Calculated properties

compound, space group, functional, absolute value of eQV_zz/h at the aluminum nucleus [MHz], highest NQR transition frequency for Al [MHz]
BaMnAlF7, C2/c, r2SCAN+U, 2.64, 0.781